Calculated properties

- U6Fe16Si7C [Fm-3m]: DFT-r2SCAN mean Bader charge on uranium atoms 1.25 e, mean Bader charge on iron atoms -0.10 e, mean Bader charge on silicon atoms -0.61 e, mean Bader charge on carbon atoms -1.68 e
- MgTaN2 [P4/mmm]: DFT-r2SCAN unscreened Drude ħω_p 6.83 eV, minimum principal-axis bare plasma energy ħω_p,min 6.49 eV, lowest plasmon energy 2.37 eV, energy width of the transparent range above the plasmon 0.40 eV, LSPR quality factor −ε′/ε″ (λ = 633 nm) 5.8, solar-weighted absorptance of an optically thick sample 27 %